First-principles data

Formula  Space group  Theory  Result
film of AlN(10-10) on ScN(100)  -  r2SCAN+rVV10  separation work 1.59 J m-2; closest atomic contact across the interface 2.01 Å; interface dipole 0.921 eV
LuAuS2(11-20) surface  P63/mmc  DFT-r2SCAN  surface energy σ 0.6 J m-2